intermetallic Zr3Pt4 (#148); DFT (r2SCAN); wavelength (dip in reflectance) 440 nm; reflectance (dip in reflectance) 45 %
scandium ruthenium silicide Sc5Ru6Si (#71); DFT (r2SCAN); wavelength (dip in reflectance) 620 nm; reflectance (dip in reflectance) 37 %
intermetallic HfZrRuIr (#216); DFT (r2SCAN); wavelength (dip in reflectance) 660 nm; reflectance (dip in reflectance) 43 %
cobalt rhodium silicide CoRhSi (#129); DFT (r2SCAN); wavelength (dip in reflectance) 550 nm; reflectance (dip in reflectance) 45 %
intermetallic LiGa (#227); DFT (r2SCAN); wavelength (dip in reflectance) 610 nm; reflectance (dip in reflectance) 54 %
intermetallic V3MoRu2 (#123); DFT (r2SCAN); wavelength (dip in reflectance) 630 nm; reflectance (dip in reflectance) 60 %
Mn3Ni4Zn (R-3m); DFT (r2SCAN); wavelength (dip in reflectance) 410 nm; reflectance (dip in reflectance) 39 %
scandium iron ruthenium phosphide ScFeRuP2 (#119); DFT (r2SCAN); wavelength (dip in reflectance) 490 nm; reflectance (dip in reflectance) 40 %
intermetallic MgVFe4 (#216); DFT (r2SCAN); wavelength (dip in reflectance) 490 nm; reflectance (dip in reflectance) 55 %
platinum tin phosphide Pt5SnP (#123); DFT (r2SCAN); wavelength (dip in reflectance) 630 nm; reflectance (dip in reflectance) 50 %
intermetallic VCoPdPt (#119); DFT (r2SCAN); wavelength (dip in reflectance) 450 nm; reflectance (dip in reflectance) 60 %
Mn5Co3 (Cmmm); DFT (r2SCAN); wavelength (dip in reflectance) 540 nm; reflectance (dip in reflectance) 51 %
intermetallic TmPtIn (#189); DFT (r2SCAN); wavelength (dip in reflectance) 690 nm; reflectance (dip in reflectance) 44 %
MgGa2Al6 (C2/m); DFT (r2SCAN); wavelength (dip in reflectance) 720 nm; reflectance (dip in reflectance) 85 %
Zr5Bi (P-62m); DFT (r2SCAN); wavelength (dip in reflectance) 400 nm; reflectance (dip in reflectance) 54 %
MgIr2Ga (P4/mmm); DFT (r2SCAN); wavelength (dip in reflectance) 670 nm; reflectance (dip in reflectance) 40 %
intermetallic VRhZn (#129); DFT (r2SCAN); wavelength (dip in reflectance) 420 nm; reflectance (dip in reflectance) 57 %
Y6Al2N (Fm-3m); DFT (r2SCAN); wavelength (dip in reflectance) 540 nm; reflectance (dip in reflectance) 49 %
intermetallic Y2Sc3Ru2 (#12); DFT (r2SCAN); wavelength (dip in reflectance) 720 nm; reflectance (dip in reflectance) 50 %
intermetallic HfNi4Au (#216); DFT (r2SCAN); wavelength (dip in reflectance) 420 nm; reflectance (dip in reflectance) 40 %
lanthanum zirconium sulfide LaZrS3 (#63); DFT (r2SCAN); wavelength (dip in reflectance) 570 nm; reflectance (dip in reflectance) 15 %
strontium rhodium silver arsenide SrRhAgAs (#129); DFT (r2SCAN); wavelength (dip in reflectance) 390 nm; reflectance (dip in reflectance) 34 %
Cu3Au-type InSc3; DFT (r2SCAN); wavelength (dip in reflectance) 470 nm; reflectance (dip in reflectance) 34 %
strontium scandium silver antimonide Sr2ScAg3Sb4 (#115); r2SCAN+rVV10; wavelength (dip in reflectance) 660 nm; reflectance (dip in reflectance) 34 %
barium rhodium nitride BaRhN (#131); DFT (r2SCAN); wavelength (dip in reflectance) 520 nm; reflectance (dip in reflectance) 27 %
intermetallic Hf2CoRh (#123); DFT (r2SCAN); wavelength (dip in reflectance) 470 nm; reflectance (dip in reflectance) 39 %
lithium gold germanide Li5Au5Ge2 (#166); DFT (r2SCAN); wavelength (dip in reflectance) 440 nm; reflectance (dip in reflectance) 45 %
A15 Nb3Te; DFT (r2SCAN); wavelength (dip in reflectance) 440 nm; reflectance (dip in reflectance) 56 %
intermetallic Sr2Ir2Al (#71); DFT (r2SCAN); wavelength (dip in reflectance) 470 nm; reflectance (dip in reflectance) 40 %
intermetallic SrIrGa2 (#59); DFT (r2SCAN); wavelength (dip in reflectance) 440 nm; reflectance (dip in reflectance) 40 %
intermetallic BaPdAgSn2 (#129); DFT (r2SCAN); wavelength (dip in reflectance) 400 nm; reflectance (dip in reflectance) 27 %
MnCoPt2 (P4/mmm); DFT (r2SCAN); wavelength (dip in reflectance) 690 nm; reflectance (dip in reflectance) 59 %